1. cuprite copper(I) oxide: PBEsol unit cell volume (6 atoms) 75.29 Å³
2. orthorhombic HfAu3 [Pmmn]: revPBE+D3 unit cell volume (Z = 2) 139.9 Å³
3. tetragonal Li2CaGeSe4 [I-42m]: HSE06 unit cell volume 368.0 Å³, number of atoms in the cell 16
4. trigonal GaIn3N4 [P3m1]: PBE unit cell volume 120.2 Å³, number of formula units Z 1
5. cubic GeTiO3: r²SCAN+rVV10 unit cell volume 56.85 Å³, number of formula units Z 1
6. Pt10GaPb [Pmmm]: PBEsol unit cell volume 186.4 Å³, number of formula units Z 1
7. monoclinic HfZrO2 [Cm]: r2SCAN unit cell volume 304.6 Å³, number of atoms in the cell 24, volume per atom 12.69 Å³
8. hexagonal BaPt3Ga2 [P6/mmm]: PET-OMat-S (machine-learned potential) unit cell volume 118.4 Å³, number of formula units Z 1
9. pyrite-type magnesium peroxide: SOGGA unit cell volume (Z = 4) 112.7 Å³
10. LiPt4Zn3 [P4/mmm]: r2SCAN unit cell volume (Z = 1) 109.9 Å³
11. rhombohedral CaHgCl2 [R-3m]: PBEsol unit cell volume (hexagonal axes, 12 atoms) 384.1 Å³, volume per atom 32.01 Å³
12. tetragonal Cs2CrSnCl6 [I4/mmm]: r²SCAN+rVV10 unit cell volume 580.4 Å³, number of atoms in the cell 20, volume per atom 29.02 Å³
13. tetragonal bismuth(III) oxide [P-421c]: r2SCAN unit cell volume 347.4 Å³, number of atoms in the cell 20
14. CdHg3Se2Te2 [Cmm2]: PBEsol unit cell volume (16 atoms) 505.7 Å³
15. tetragonal Ta5Ge3 [I4/mcm]: AM05 unit cell volume 518.7 Å³, number of formula units Z 4
16. tetragonal Cu3AlTe4 [I-42m]: r2SCAN unit cell volume (Z = 2) 418.5 Å³